DFT results

Mg3HgTe4 (P-43m) was studied in r2SCAN+rVV10, where its EFG asymmetry (Te) equals 0.00.
Cs2LiAlH6 (P-3m1) was studied in r²SCAN, where its EFG asymmetry (Al) equals 0.00, its Al quadrupolar coupling constant C$_Q$ (absolute value) equals 2.54 MHz, its highest Al NQR frequency equals 0.763 MHz, its electric field gradient (EFG) V$_{zz}$ at hydrogen nuclei equals 0.48 ×10²¹ V/m², its EFG asymmetry (H) equals 0.33 and its H quadrupolar coupling constant C$_Q$ (absolute value) equals 0.033 MHz.
Within r2SCAN+U, A-site-ordered perovskite YCu3Mn4O12 (Im-3) is found to have an EFG asymmetry (Mn) of 0.00, a Mn quadrupolar coupling constant C$_Q$ (absolute value) of 9.78 MHz, a highest Mn NQR frequency of 2.93 MHz, an electric field gradient (EFG) V$_{zz}$ at oxygen nuclei of -8.13 ×10²¹ V/m², an EFG asymmetry (O) of 0.80 and an O quadrupolar coupling constant C$_Q$ (absolute value) of 5.03 MHz.